Task: estimate the r2SCAN + spin-orbit coupling result for CrRu2Ir5 in No. 42.
Answer: orbital moment per Cr atom (M ∥ c) 0.079 Bohr magnetons and orbital moment μL of Cr for spins parallel to the a axis 0.054 Bohr magnetons